DFT-r2SCAN predicts that Li3Sc2Al15 [R-3m] has a plasma frequency anisotropy ω_p,mid/ω_p,max along the principal axes of 1, a solar absorptivity of a planar surface of 28 %, a daylight transmittance at a film thickness of 10 nm of 11 %, a Q_LSP (−ε′/ε″) at 532 nm of 0.58, a R(532 nm) of 72 % and a reflectivity difference ΔR between polarisations at λ = 532 nm of 1 points.
DFT-r2SCAN gives Sr2Rh4Sn3Sb [P-4m2] a CIELAB lightness L* of 78, a colour parameter a* of 3, a CIE b* of 9 and a colour coordinate C* (CIELAB) of 10.
r2SCAN+rVV10 with HSE06 band edges gives MnPt(110)/InSbS3(001) (remark: this method failed a lab check: a barrier's change between two metals on one substrate) a Schottky barrier Φ_n of 0.34 eV and a Schottky barrier Φ_p of 1.81 eV.
r2SCAN+rVV10 predicts that InGe3Te [P6_3mc] has a mass per unit volume of 5.56 g/cc, a formation energy ΔE_cp relative to the most competing phases of 33 meV per atom and an energy of cohesion of 3.61 eV atom⁻¹.